DFT results

According to r²SCAN+rVV10, Pm3̄n Nb₃Pt(110) with a Pnma TiSi(110) overlayer, fit 2 has an interface separation energy of 5.01 J/m2, a d_min (film–substrate) of 2.35 angstrom and a work function of TiSi minus that of Nb₃Pt of -0.486 eV.

At the r²SCAN+rVV10 level, C2/m Y₂Si₂O₇(110) with a R3̄m MgAl₂Se₄(0001) overlayer shows an interface separation energy of 0.352 J/m2, a d_min (film–substrate) of 3.00 angstrom and an interfacial dipole shift of -0.215 eV.

According to r²SCAN+rVV10, C2/m Ni3Sn4(100) on F-43m GaP(110) (remark: this method failed a lab check: work of separation) has an interface separation energy of 2.08 J/m2.

At the r²SCAN+rVV10 level, Cmcm YGe(111) with a Fm3̄m Ir(100) overlayer shows an interface separation energy of 3.99 J/m2, a d_min (film–substrate) of 2.41 angstrom and a work function of Ir minus that of YGe of 2.01 eV.